* TlPrHgTe3 (space group P63mc): r2SCAN+rVV10 crystallographic density D_x 7.17 g/cm³, formation energy ΔE_cp relative to the most competing phases 29 meV per atom
* Ho3MgC (space group Pm-3m): r2SCAN crystallographic density D_x 7.33 g/cm³, N(E_F) 0.38 per eV per atom
* LaMg2Hg (space group Fm-3m): r2SCAN crystallographic density D_x 6.67 g/cm³, E_coh per atom 2.17 eV/atom, N(E_F) 0.41 per eV per atom
* CuP2O6 (space group C2/c): r2SCAN crystallographic density D_x 3.33 g/cm³, formation energy ΔE_cp relative to the most competing phases 17 meV per atom, E_coh per atom 5.03 eV/atom
* KNa2CuO2 (space group I4mm): r2SCAN crystallographic density D_x 2.99 g/cm³, formation energy ΔE_cp relative to the most competing phases -9 meV per atom
* Cu3CoO6 (space group R3): r2SCAN+U crystallographic density D_x 6.25 g/cm³, formation energy ΔE_cp relative to the most competing phases 51 meV per atom
* NbBi2 (space group C2/m): r2SCAN crystallographic density D_x 11.11 g/cm³, E_coh per atom 3.63 eV/atom, N(E_F) 0.18 per eV per atom
* Na5H3O (space group Cm): rev-vdW-DF2 crystallographic density D_x 1.46 g/cm³
* UPd3Be2 (space group P6/mmm): PBE crystallographic density D_x 10.63 g/cm³, formation energy ΔE_cp relative to the most competing phases 89 meV per atom, E_coh per atom 4.56 eV/atom, N(E_F) 0.89 per eV per atom
* β-Ni2P2O7: r2SCAN crystallographic density D_x 4.21 g/cm³, E_coh per atom 5.25 eV/atom [measured: density = 4.1698 g/cm³ (β, single crystal, 853 K, X-ray density, high-temperature Weissenberg X-ray)]
* K12VO4(PO4)3 (space group Pm), no spin: r2SCAN crystallographic density D_x 2.64 g/cm³, E_coh per atom 4.59 eV/atom
* Tl2MnGeTe4 (space group I-42m): PBE crystallographic density D_x 6.70 g/cm³, formation energy ΔE_cp relative to the most competing phases 35 meV per atom, E_coh per atom 2.85 eV/atom
* K2CaSnO4 (space group P2/m): r2SCAN crystallographic density D_x 4.19 g/cm³, formation energy ΔE_cp relative to the most competing phases -3 meV per atom
* MgSnN2 (space group P4/mmm): r2SCAN crystallographic density D_x 6.43 g/cm³, E_coh per atom 3.95 eV/atom, N(E_F) 0.087 per eV per atom
* Cr2F5 (space group C2/c): r2SCAN crystallographic density D_x 3.96 g/cm³, formation energy ΔE_cp relative to the most competing phases 69 meV per atom, E_coh per atom 4.51 eV/atom, N(E_F) 0.21 per eV per atom
* LiIn2P2 (space group R-3m): r2SCAN+rVV10 crystallographic density D_x 4.36 g/cm³, E_coh per atom 3.24 eV/atom
* Sr2Zn2Sb3As (space group I4mm): PBE crystallographic density D_x 5.73 g/cm³, formation energy ΔE_cp relative to the most competing phases 21 meV per atom, E_coh per atom 2.66 eV/atom, N(E_F) 0.14 per eV per atom
* SrAu2Ge2 (space group I4/mmm): r2SCAN crystallographic density D_x 9.71 g/cm³, formation energy ΔE_cp relative to the most competing phases -7 meV per atom, E_coh per atom 3.79 eV/atom, N(E_F) 0.30 per eV per atom [measured: density = 9.89 g/cm³ (ThCr2Si2 type, X-ray density, X-ray diffraction)]
* Sr2AsCl (space group I41/amd): r2SCAN crystallographic density D_x 3.83 g/cm³, formation energy ΔE_cp relative to the most competing phases -35 meV per atom
* PtGeS (space group Pca21): r2SCAN+rVV10 crystallographic density D_x 9.79 g/cm³, formation energy ΔE_cp relative to the most competing phases -232 meV per atom, E_coh per atom 5.11 eV/atom
* CsPrTe2 (space group P63/mmc): PBE crystallographic density D_x 5.12 g/cm³, formation energy ΔE_cp relative to the most competing phases -79 meV per atom
* Mn2In2O7 (space group Fd-3m): r2SCAN crystallographic density D_x 6.53 g/cm³, formation energy ΔE_cp relative to the most competing phases -15 meV per atom, E_coh per atom 4.78 eV/atom
* AlGaAsSb (space group Pm), superlattice, 1/1 stacking: PBE crystallographic density D_x 4.532 g/cm³, mean nearest-neighbor separation 2.542 Å, lattice parameter a 7.325 Å, unit cell dimension b 4.239 Å, c lattice constant 7.336 Å, β (conventional cell) 109.3 °
* FeSi-type RuSi: PBEsol crystallographic density D_x 8.325 g/cm³, mean nearest-neighbor separation 2.378 Å, lattice parameter a 4.688 Å, minimum nearest-neighbour distance for Ru 2.378 Å [measured: density = 8.3 g/cm³ (cubic, T^4), a = 4.707 Å (B20)]
* Li2TlAgF6 (space group R-3): r2SCAN crystallographic density D_x 4.82 g/cm³, formation energy ΔE_cp relative to the most competing phases 203 meV per atom, E_coh per atom 3.46 eV/atom
* NaAlSeS (space group Pna21): r2SCAN crystallographic density D_x 2.74 g/cm³, formation energy ΔE_cp relative to the most competing phases 10 meV per atom, E_coh per atom 3.85 eV/atom
* NbNi5Te2 (space group I4/mmm): r2SCAN+rVV10 crystallographic density D_x 8.15 g/cm³, formation energy ΔE_cp relative to the most competing phases 31 meV per atom, E_coh per atom 4.77 eV/atom, N(E_F) 0.47 per eV per atom
* Cs4RbI5 (space group I4/m): r2SCAN crystallographic density D_x 3.62 g/cm³, formation energy ΔE_cp relative to the most competing phases 7 meV per atom, E_coh per atom 2.74 eV/atom
* LaPI (space group C2/m): r2SCAN+rVV10 crystallographic density D_x 4.84 g/cm³, E_coh per atom 4.63 eV/atom
* LiFePd2 (space group Fm-3m): PBE crystallographic density D_x 8.32 g/cm³, formation energy ΔE_cp relative to the most competing phases 20 meV per atom, E_coh per atom 3.72 eV/atom, N(E_F) 0.78 per eV per atom
* Os2GaB (space group Amm2): r2SCAN crystallographic density D_x 15.81 g/cm³, E_coh per atom 6.36 eV/atom, N(E_F) 0.31 per eV per atom
* IrZnGa (space group Pmmm): r2SCAN crystallographic density D_x 10.66 g/cm³, E_coh per atom 4.22 eV/atom, N(E_F) 0.261 per eV per atom